Simulation summary

| crystal | theory | remark | result | measured |
|---|---|---|---|---|
| trigonal La2O3 (01-11)/triclinic HfZrO4 (001) [baddeleyite (001)] interface | r2SCAN+rVV10 | - | ideal work of separation 2.05 J/m^2; minimum distance across the interface d_min 2.01 Å; interfacial dipole -1.54 eV | - |
| hexagonal WSe2 (0001)/monoclinic Al2O3 (100) interface | r2SCAN+rVV10 | - | ideal work of separation 0.397 J/m^2; minimum distance across the interface d_min 3.24 Å; interfacial dipole -0.107 eV | - |
| cubic NaCl (110)/tetragonal Ga2AsP (112) [zincblende (110)] interface, coincidence cell 3 | r2SCAN+rVV10 | - | ideal work of separation 0.700 J/m^2; minimum distance across the interface d_min 2.54 Å; interfacial dipole -1.53 eV | - |
| hexagonal close-packed Os (0001)/cubic ZnSe (111)A interface | r2SCAN+rVV10 | this method failed a lab check: work of separation | ideal work of separation 1.65 J/m^2 | - |
| cubic ZrO2 (110)/cubic TiPtGe (110) interface | r2SCAN+rVV10 | - | ideal work of separation 2.15 J/m^2; minimum distance across the interface d_min 1.78 Å; interfacial dipole -1.88 eV | - |
| cubic CdF2 (110)/TiO2 (100) [P42/mnm] interface | r2SCAN+rVV10 | - | ideal work of separation 0.803 J/m^2; minimum distance across the interface d_min 1.96 Å; interfacial dipole -2.43 eV | - |
| Co(0001) on ZrSiO4(100) (zircon structure) | r2SCAN+rVV10 | this method failed a lab check: a work of adhesion's change between two substrates | ideal work of separation 1.03 J/m^2; adhesion energy Wad (capped at twice the metal's surface energy) 1.03 J/m^2; contact angle θ 127 deg | - |
| benitoite-type BaTiSi3O9 (0001)/trigonal La2O3 (0001) interface | r2SCAN+rVV10 | - | ideal work of separation 3.16 J/m^2; minimum distance across the interface d_min 1.60 Å; interfacial dipole 0.485 eV | - |
| cubic KBr (100)/NaCl-type NdN (100) interface | r2SCAN+rVV10 | - | ideal work of separation 0.309 J/m^2; minimum distance across the interface d_min 3.28 Å; interfacial dipole -0.473 eV | - |
| Cu (111)–corundum-structured Al2O3 (11−20) interface | r2SCAN+rVV10 | this method failed a lab check: a work of adhesion's change between two substrates | ideal work of separation 1.09 J/m^2; adhesion energy Wad (capped at twice the metal's surface energy) 1.09 J/m^2; contact angle θ 114 deg | Cu on Al2O3: work of adhesion 0.49 J/m² (liquid metal, sessile drop) |
| I4/mmm OsAl2(110) on F-43m GaAs(111)A, fit 2 | r2SCAN+rVV10 | - | ideal work of separation 2.10 J/m^2; minimum distance across the interface d_min 2.41 Å; interfacial dipole -0.224 eV | - |
| monoclinic V2O5 (001)/tetragonal TbPO4 (100) interface | r2SCAN+rVV10 | - | ideal work of separation 0.54 J/m^2; minimum distance across the interface d_min 2.51 Å; interfacial dipole -0.49 eV | - |
| face-centered cubic Al (100)/tetragonal Mo2N (001) interface | r2SCAN+rVV10 | - | ideal work of separation 2.82 J/m^2; minimum distance across the interface d_min 2.14 Å; contact potential 0.63 eV | - |
| F-43m CdS(111)A on R3m InSe(0001) | r2SCAN+rVV10 | - | ideal work of separation 0.37 J/m^2; minimum distance across the interface d_min 3.06 Å; interfacial dipole 0.39 eV | - |
| rhombohedral Ba2PCl (0001)/hexagonal MoTe2 (0001) interface | r2SCAN+rVV10 | - | ideal work of separation 0.201 J/m^2; minimum distance across the interface d_min 3.33 Å; interfacial dipole -0.213 eV | - |
| 3C-Ag (111)/trigonal SnS2 (0001) interface | r2SCAN+rVV10 | this method failed a lab check: work of separation | ideal work of separation 0.788 J/m^2 | - |
| hexagonal Tb (0001)/CsCl-type TiTc (100) interface | r2SCAN+rVV10 | - | ideal work of separation 4.00 J/m^2; minimum distance across the interface d_min 2.66 Å; contact potential -0.816 eV | - |
| Fm-3m YP(100) on Fd-3m YRh2(100) | r2SCAN+rVV10 | - | ideal work of separation 2.28 J/m^2; minimum distance across the interface d_min 2.26 Å; contact potential -0.20 eV | - |
| cubic BaMoO3 (110)/tetragonal Ga2AsP (100) [zincblende (110)] interface | r2SCAN+rVV10 | this method failed a lab check: work of separation | ideal work of separation 1.36 J/m^2 | - |
| cubic Si (110)/tetragonal AlGaAs2 (100) [zincblende (110)] interface, coincidence cell 2 | r2SCAN+rVV10 | - | work of separation W_sep 2.41 J/m^2; closest atomic contact across the interface 2.40 Å; interfacial dipole 0.45 eV | - |
| monoclinic HfSe3 (001)/tetragonal SnO (001) interface | r2SCAN+rVV10 | - | ideal work of separation 0.26 J/m^2; minimum distance across the interface d_min 3.92 Å; interfacial dipole 0.42 eV | - |
| F-43m DyNiSb(110) on Pnma GeS(100) | r2SCAN+rVV10 | - | ideal work of separation 1.14 J/m^2; minimum distance across the interface d_min 2.30 Å; interfacial dipole -0.40 eV | - |
| bct In (101)/hexagonal MnBi (10-10) interface | r2SCAN+rVV10 | - | ideal work of separation 0.97 J/m^2; minimum distance across the interface d_min 2.87 Å; contact potential -0.44 eV | - |
| cubic GaN (110)/spinel MgSc2S4 (110) interface | r2SCAN+rVV10 | - | ideal work of separation 1.08 J/m^2; minimum distance across the interface d_min 2.01 Å; interfacial dipole -0.0247 eV | - |
| pyroxene-type BiGaO3 (001)/tetragonal InGaP2 (112) [zincblende (110)] interface | r2SCAN+rVV10 | - | ideal work of separation 1.05 J/m^2; minimum distance across the interface d_min 1.92 Å; interfacial dipole -0.460 eV | - |
| hexagonal NbSi2 (10-10)/cubic BeS (110) interface | r2SCAN+rVV10 | this method failed a lab check: work of separation | ideal work of separation 1.18 J/m^2 | - |
| cubic CuBr (110)/hexagonal MoSe2 (0001) interface | r2SCAN+rVV10 | - | ideal work of separation 0.16 J/m^2; minimum distance across the interface d_min 2.43 Å; interfacial dipole 0.41 eV | - |
| tetragonal WSi2 (001)/monoclinic TaON (11-1) interface | r2SCAN+rVV10 | this method failed a lab check: work of separation | ideal work of separation 2.25 J/m^2 | - |
| Cu3Au-type HfIr3 (110)/B1 CdO (100) interface | r2SCAN+rVV10 | this method failed a lab check: work of separation | ideal work of separation 2.14 J/m^2 | - |
| hexagonal C (0001)/rhombohedral NaInSe2 (10-14) interface | r2SCAN+rVV10 | this method failed a lab check: work of separation | ideal work of separation 0.278 J/m^2 | - |
| tetragonal ZnSnP2 (100)/cubic Si (100) interface, coincidence cell 3 | r2SCAN+rVV10 | - | work of separation W_sep 1.58 J/m^2; closest atomic contact across the interface 2.29 Å; interfacial dipole 0.32 eV | - |
| hexagonal C (0001)/rhombohedral BaNiF6 (11-20) interface | r2SCAN+rVV10 | this method failed a lab check: work of separation | ideal work of separation 0.37 J/m^2 | - |